Computed values

Compound; Space group; Theory; Result
Ge₂Bi₂Te₅; #8; DFT-HSE06; unit cell volume (Z = 2) 593.8 Å³
Zr8Sn; I4/mmm; DFT-r2SCAN; "volume of the conventional unit cell 412.4 Å³; number of formula units Z 2"